Simulation summary

LaAg₃S₃ [R3̄]; r²SCAN; vibrational free energy (50 K): 24 meV/atom; vibrational free energy (100 K): 17 meV/atom; vibrational free energy (200 K): -10 meV/atom; vibrational free energy (298 K): -48 meV/atom; vibrational free energy (600 K): -208 meV/atom; vibrational free energy (1000 K): -479 meV/atom
barium zinc diphosphate (BaZnP₂O₇) [P1̄]; r²SCAN; vibrational free energy (50 K): 86 meV/atom; vibrational free energy (100 K): 84 meV/atom; vibrational free energy (200 K): 75 meV/atom; vibrational free energy (298 K): 58 meV/atom; vibrational free energy (600 K): -25 meV/atom; vibrational free energy (1000 K): -186 meV/atom
Fe₃(BO₃)₂ [Pnnm]; r2SCAN+U; vibrational free energy (50 K): 89 meV/atom; vibrational free energy (100 K): 88 meV/atom; vibrational free energy (200 K): 81 meV/atom; vibrational free energy (298 K): 67 meV/atom; vibrational free energy (600 K): -7 meV/atom; vibrational free energy (1000 K): -157 meV/atom
SrCoIrO₆ [P312]; r2SCAN+U; vibrational free energy (50 K): 68 meV/atom; vibrational free energy (100 K): 66 meV/atom; vibrational free energy (200 K): 56 meV/atom; vibrational free energy (298 K): 40 meV/atom; vibrational free energy (600 K): -47 meV/atom; vibrational free energy (1000 K): -218 meV/atom